Simulation summary

Al4 Co3 Ni4 Si14 (R3̄m, #166) by r2SCAN => magnetic moment 0.00 μB/formula unit
Ba1 Br2 F1 (C2/m, #12) by r2SCAN+rVV10 => magnetic moment 0.00 μB/formula unit
Au1 Ir1 La2 (Pmc2₁, #26) by r2SCAN => total magnetic moment per formula unit 0.00 μB
Ca23 K1 O32 Ta1 Zr3 (Amm2, #38) by r2SCAN0 => net magnetisation per formula unit 0.00 μB
Nb1 Ni10 Y1 (Pmmm, #47) by r2SCAN => net moment per formula unit 3.21 μB
As1 Mn4 Rb1 S3 (Amm2, #38) by r2SCAN+rVV10 => magnetic moment 0.00 μB per formula unit
Bi1 Sb3 (R3m, #160) by r2SCAN => net magnetic moment 0.00 μB per formula unit
As3 P1 Sn2 Zn2 (Pc, #7) by r2SCAN+rVV10 => total magnetic moment 0.00 μB per formula unit
Ca1 Co1 F5 (C2/m, #12) by PBEsol0 => net magnetic moment 0.00 μB per formula unit
I6 K1 V2 (C2/m, #12) by r2SCAN+U+rVV10 (remark: the magnetic order is undecided) => magnetic moment 5.00 μB/formula unit
Cr1 O5 Os1 (C2/c, #15) by r2SCAN => magnetic moment 0.00 μB/formula unit
Fe1 Ni1 Rb2 S4 (Fddd, #70) by r2SCAN+rVV10 => net magnetisation per formula unit 2.0 μB
Fe1 Lu1 O6 Sr2 (Fm3̄m, #225) by r2SCAN+U => net magnetisation per formula unit 0.00 μB
Mn5Ga3Pb2 (Cmcm) by PBE (remark: another spin order may be lower) => magnetic moment per formula unit 13.85 μB
Nb1 O6 Ti2 (P3̄m1, #164) by PBE (remark: another spin order may be lower) => magnetic moment per formula unit 0.99 μB
As1 O6 Ta1 Te1 (P2₁, #4) by r2SCAN+rVV10 => magnetic moment per formula unit 0.00 μB
Ca2ScSbO6 (P21/c) by r2SCAN => total spin moment 0.00 μB per formula unit
Co3 Cu1 (P6̄m2, #187) by PBEsol (remark: another spin order may be lower) => total magnetic moment per formula unit 4.65 μB
Al2 Fe3 Ga1 (C2/m, #12) by r2SCAN => magnetic moment per formula unit 0.00 μB
Ge1 Ir4 Zn3 (Im3̄m, #229) by r2SCAN => total spin moment 0.00 μB/formula unit
Ni3 Pt1 (I4/mmm, #139) by HSE06 => net moment per formula unit 3.11 μB
Li2 O6 V3 (P1, #1) by r2SCAN+U => total magnetic moment 0.00 μB/formula unit
Cs1 O6 Os1 Te1 (P4₁22, #91) by r2SCAN+rVV10 => magnetic moment 0.00 μB per formula unit
Ir4 Ni1 Rh5 (P4/mmm, #123) by r2SCAN (remark: another spin order may be lower) => net magnetic moment 1.31 μB per formula unit
Dy2 Ir2 Li1 (Immm, #71) by r2SCAN (remark: 4f moments left out) => magnetic moment 0.00 μB per formula unit
Ni6Sb2O11 (P-1) by r2SCAN+U => net magnetic moment 0.00 μB/formula unit
CoPdCl4 (P21/m) by r2SCAN+U => total spin moment 0.00 μB/formula unit
As3 Fe2 Ti2 Zr2 (Imm2, #44) by r2SCAN+rVV10 (remark: another spin order may be lower) => total spin moment per formula unit 4.31 μB
F7 Pa1 Tl3 (Cm, #8) by r2SCAN => total spin moment 1.00 μB per formula unit
Ba1 Cu1 Mn1 Se3 (Cmcm, #63) by r2SCAN+SOC => net magnetisation per formula unit 4.04 μB
K1 O2 Sc1 (R3̄m, #166) by PBEsol => magnetic moment per formula unit 0.00 μB
Co2 Ni4 Pd1 Pt1 (P4̄m2, #115) by r2SCAN (remark: another spin order may be lower) => magnetic moment per formula unit 7.58 μB